compound, space group, system, functional, remark, result
2H-MoS2, P63/mmc, Sn on Mo's site, HSE06, -, (0/-) thermodynamic transition level above the valence band edge 0.38 eV; (0/-) thermodynamic transition level below the conduction band edge 1.08 eV; (-/2-) thermodynamic transition level above the valence band edge 1.01 eV; (-/2-) thermodynamic transition level below the conduction band edge 0.45 eV
melt-quenched amorphous Hf0.3333O0.6667, -, "carbon in an interstitial position (C_i), mean across sites", HSE06, this method failed its lab check; a learned potential made the glass, (4+/3+) thermodynamic transition level above the valence band edge 3.77 eV; (4+/3+) thermodynamic transition level below the conduction band edge 1.85 eV; (3+/2+) thermodynamic transition level above the valence band edge 2.02 eV; (3+/2+) thermodynamic transition level below the conduction band edge 3.60 eV; (2+/+) thermodynamic transition level above the valence band edge 3.80 eV; (2+/+) thermodynamic transition level below the conduction band edge 1.82 eV
YScO3, P63cm, "N on O's site, site 4b at 1/3 2/3 0.25", r2SCAN with HSE06 band edges, -, (3+/2+) thermodynamic transition level above the valence band edge 0.62 eV; (3+/2+) thermodynamic transition level below the conduction band edge 4.25 eV; (0/-) thermodynamic transition level above the valence band edge 2.05 eV; (0/-) thermodynamic transition level below the conduction band edge 2.83 eV
Zn3TeS2, Cc, "N on S's site, site 4a at 0.4 0.26 0.64", HSE06, -, (0/-) thermodynamic transition level above the valence band edge 0.07 eV; (0/-) thermodynamic transition level below the conduction band edge 2.50 eV
GaAlSb2, R3m, magnesium-for-aluminum substitution (Mg_Al), r2SCAN+rVV10 with HSE06 band edges, -, (0/-) thermodynamic transition level above the valence band edge 0.03 eV; (0/-) thermodynamic transition level below the conduction band edge 1.02 eV
Si, -, tellurium–vacancy pair (V_Si–Te_Si), r2SCAN, at or just beyond a band edge in HSE06, (2+/+) thermodynamic transition level above the valence band edge -0.13 eV
4H-SiC, P63mc, interstitial O, HSE06, further charges may be stable, (0/2-) thermodynamic transition level above the valence band edge 2.49 eV; (0/2-) thermodynamic transition level below the conduction band edge 0.65 eV
Mg3As2, Ia-3, "Ge on As's site, site 8a at 0 0 0", HSE06, -, (+/0) thermodynamic transition level above the valence band edge 0.16 eV; (+/0) thermodynamic transition level below the conduction band edge 1.89 eV; (0/-) thermodynamic transition level above the valence band edge 0.74 eV; (0/-) thermodynamic transition level below the conduction band edge 1.31 eV
RbDyS2, R-3m, native rubidium interstitial (Rb_i), HSE06, 4f levels left out, (+/0) thermodynamic transition level above the valence band edge 3.13 eV; (+/0) thermodynamic transition level below the conduction band edge 0.06 eV
brownmillerite Sr2ScGaO5, -, strontium vacancy (V_Sr), DD-RSH-CAM, -, (0/-) thermodynamic transition level above the valence band edge 1.61 eV; (0/-) thermodynamic transition level below the conduction band edge 4.39 eV; (-/2-) thermodynamic transition level above the valence band edge 1.65 eV; (-/2-) thermodynamic transition level below the conduction band edge 4.34 eV
cubic diamond (C), -, magnesium on a lattice site neighboring aluminum on a lattice site (Mg_C–Al_C), HSE06, -, (+/0) thermodynamic transition level above the valence band edge 0.83 eV; (+/0) thermodynamic transition level below the conduction band edge 4.48 eV; (0/-) thermodynamic transition level above the valence band edge 1.48 eV; (0/-) thermodynamic transition level below the conduction band edge 3.83 eV
ZnAs2, P4_32_12, "tellurium-for-arsenic substitution (Te_As), Wyck. 8b, frac. coords. 0.0 0.98 0.87", r2SCAN with HSE06 band edges, further charges may be stable, (+/0) thermodynamic transition level above the valence band edge 1.48 eV; (+/0) thermodynamic transition level below the conduction band edge 0.25 eV
melt-quenched amorphous Te0.3333O0.6667, -, "holes trapped by the film itself, mean across sites", HSE06, this method failed its lab check; a learned potential made the glass, (2+/+) thermodynamic transition level above the valence band edge 1.60 eV; (2+/+) thermodynamic transition level below the conduction band edge 2.32 eV; (+/0) thermodynamic transition level above the valence band edge 0.71 eV; (+/0) thermodynamic transition level below the conduction band edge 3.21 eV; (2+/0) thermodynamic transition level above the valence band edge 1.16 eV; (2+/0) thermodynamic transition level below the conduction band edge 2.77 eV
Ba(OH)I, Pnma, fluorine-for-oxygen substitution (F_O), HSE06, -, (+/-) thermodynamic transition level above the valence band edge 3.10 eV; (+/-) thermodynamic transition level below the conduction band edge 2.17 eV
K3Al2As3, P2_1/m, "oxygen-for-arsenic substitution (O_As), reduced coordinates (0.67, 0.25, 0.26), position 2e", r2SCAN+rVV10 with HSE06 band edges, further charges may be stable, (+/-) thermodynamic transition level above the valence band edge 1.63 eV; (+/-) thermodynamic transition level below the conduction band edge 0.46 eV
wurtzite-derived Mg2SbN3, Cmc21, interstitial Sb, r2SCAN with HSE06 band edges, further charges may be stable, (3+/+) thermodynamic transition level above the valence band edge 1.99 eV; (3+/+) thermodynamic transition level below the conduction band edge 0.71 eV
wurtzite-derived Zn3WN4, -, "nitrogen vacancy (V_N), position 2a, x/a = 0, y/b = 0.14, z/c = 0.62", HSE06, further charges may be stable, (2+/+) thermodynamic transition level above the valence band edge 0.49 eV; (2+/+) thermodynamic transition level below the conduction band edge 3.35 eV; (+/0) thermodynamic transition level above the valence band edge 2.43 eV; (+/0) thermodynamic transition level below the conduction band edge 1.41 eV; (0/-) thermodynamic transition level above the valence band edge 2.79 eV; (0/-) thermodynamic transition level below the conduction band edge 1.05 eV
CaMgSi, Pnma, lithium-for-magnesium substitution (Li_Mg), DD-RSH-CAM, -, (0/-) thermodynamic transition level above the valence band edge 0.00 eV; (0/-) thermodynamic transition level below the conduction band edge 0.21 eV
BiPS4, Ibca, "tin-for-bismuth substitution (Sn_Bi), reduced coordinates (0, 0.25, 0.11), position 8e", HSE06, -, (+/-) thermodynamic transition level above the valence band edge 1.06 eV; (+/-) thermodynamic transition level below the conduction band edge 1.22 eV
rhombohedral LaAlO3, R-3c, nitrogen-for-oxygen substitution (N_O), r2SCAN with HSE06 band edges, further charges may be stable, (+/0) thermodynamic transition level above the valence band edge 1.41 eV; (+/0) thermodynamic transition level below the conduction band edge 3.91 eV; (0/-) thermodynamic transition level above the valence band edge 2.04 eV; (0/-) thermodynamic transition level below the conduction band edge 3.27 eV
TeSe, P1, "P on Se's site, site 1a at 0.73 0.77 0.84", r2SCAN+rVV10 with HSE06 band edges, further charges may be stable, (+/-) thermodynamic transition level above the valence band edge 0.08 eV; (+/-) thermodynamic transition level below the conduction band edge 0.94 eV
cubic InN, -, antisite nitrogen on the indium sublattice (N_In), r2SCAN with HSE06 band edges, -, (2+/+) thermodynamic transition level above the valence band edge 0.45 eV; (2+/+) thermodynamic transition level below the conduction band edge 0.02 eV; (+/0) thermodynamic transition level above the valence band edge 0.46 eV; (+/0) thermodynamic transition level below the conduction band edge 0.01 eV
W7MoSe16, P-6m2, hydrogen in an interstitial position (H_i), r2SCAN+rVV10 with HSE06 band edges, -, (+/0) thermodynamic transition level above the valence band edge 1.12 eV; (+/0) thermodynamic transition level below the conduction band edge 0.36 eV; (0/-) thermodynamic transition level above the valence band edge 1.37 eV; (0/-) thermodynamic transition level below the conduction band edge 0.11 eV
ZnGa2Se4, P-42m, lithium-for-zinc substitution (Li_Zn), DD-RSH-CAM, further charges may be stable, (0/-) thermodynamic transition level above the valence band edge 0.63 eV; (0/-) thermodynamic transition level below the conduction band edge 1.97 eV
Bi4Se3S3, Pmc2_1, "nitrogen-for-sulfur substitution (N_S), position 2a, x/a = 0, y/b = 0.31, z/c = 0.87", r2SCAN+rVV10 with HSE06 band edges, further charges may be stable, (3+/-) thermodynamic transition level above the valence band edge 0.63 eV; (3+/-) thermodynamic transition level below the conduction band edge 1.05 eV
SrCuInS3, P2_1/m, vanadium-for-copper substitution, HSE06, -, (2+/+) thermodynamic transition level above the valence band edge 0.75 eV; (2+/+) thermodynamic transition level below the conduction band edge 0.92 eV; (+/0) thermodynamic transition level above the valence band edge 1.32 eV; (+/0) thermodynamic transition level below the conduction band edge 0.34 eV; (0/-) thermodynamic transition level above the valence band edge 1.44 eV; (0/-) thermodynamic transition level below the conduction band edge 0.22 eV
hexagonal Li2O2, P63/mmc, S on O's site, r2SCAN with HSE06 band edges, further charges may be stable, (2+/+) thermodynamic transition level above the valence band edge 0.20 eV; (2+/+) thermodynamic transition level below the conduction band edge 4.24 eV; (+/0) thermodynamic transition level above the valence band edge 1.27 eV; (+/0) thermodynamic transition level below the conduction band edge 3.17 eV
MgInAlTe4, I-4, hydrogen in an interstitial position (H_i), HSE06, -, (+/-) thermodynamic transition level above the valence band edge 1.24 eV; (+/-) thermodynamic transition level below the conduction band edge 0.94 eV
Ca2TiSnSi2O10, P-1, hydrogen in an interstitial position (H_i), HSE06, further charges may be stable, (+/0) thermodynamic transition level above the valence band edge 3.94 eV; (+/0) thermodynamic transition level below the conduction band edge 1.11 eV
Ba4Nb2TeO12, R3m, "N on O's site, site 9b at 0.17 0.83 0.33", DD-RSH-CAM, further charges may be stable, (2+/+) thermodynamic transition level above the valence band edge 2.21 eV; (2+/+) thermodynamic transition level below the conduction band edge 3.45 eV; (+/0) thermodynamic transition level above the valence band edge 2.25 eV; (+/0) thermodynamic transition level below the conduction band edge 3.41 eV
CdP2, Pna21, interstitial H, HSE06, -, (+/-) thermodynamic transition level above the valence band edge 1.47 eV; (+/-) thermodynamic transition level below the conduction band edge 0.65 eV
AgMg2GaS4, I-42m, Ag vacancy, DD-RSH-CAM, further charges may be stable, (+/-) thermodynamic transition level above the valence band edge 0.87 eV; (+/-) thermodynamic transition level below the conduction band edge 3.24 eV